r2SCAN meta-GGA predicts that TaFeCo [Imma, No. 74] has a states at Fermi level with spin-orbit coupling of 1.09 per eV per atom and a cohesive energy with spin-orbit coupling of 5.68 eV/atom. r2SCAN meta-GGA gives Ba5Ga5Si [P-6m2, No. 187] a field gradient Vzz (Si) of -0.31 ×10²¹ V/m² and a field gradient's asymmetry (Si) of 0.00. HSE06 hybrid DFT gives C8H8Cl2N2 [P21/c, No. 14] a calculated band gap of 4.28 eV. r²SCAN with spin–orbit coupling gives electrons in Cu2HgSnS4 [Pmn21] (remark: The undoped crystal's own electrons and holes change the coefficient by 10 μV/K or more up to 10¹⁸ per cm³ at 300 K, up to 10¹⁹ at 600 K and up to 10¹⁹ at 900 K, and the second set's often at heavier doping and lower temperature too. Those values hang on the gap, and on giving electrons and holes the same relaxation time. r2SCAN usually makes a gap too narrow. HSE06 gives these bands a gap of 0.74 eV) a Seebeck coefficient at 600 K (doping 1e+18 per cm³) of -81 μV/K and a Seebeck coefficient at 600 K (doping 1e+19 per cm³) of -93 μV/K.